Computed values

ZrMn2Co2Cu (space group Imm2, No. 44) by DFT-r2SCAN (remark: not the ground state; doubtful: it relaxed to a cell whose proportions differ from the given one's by over 8%) -> unit cell volume (12 atoms) 166.1 Å³
In2GaPSb2 (space group Imm2, No. 44) by DFT-PBE -> volume of the unit cell 367.8 Å³, number of atoms in the cell 12